Li6PN (P-3m1, no. 164), 2/2 superlattice by PBEsol+D3(BJ) → effective mass of electrons 0.29 m_0
Al2SiSe (I-42d) by revTPSS → effective mass of electrons 0.34 m_0
YScO3 (Pnma, no. 62) by r2SCAN → effective mass of electrons 2.90 m_0
Ba2BiTaO6 (C2/m, no. 12), biaxially strained by +1.5% in the (010) plane by HSE06 → effective mass of electrons 0.49 m_0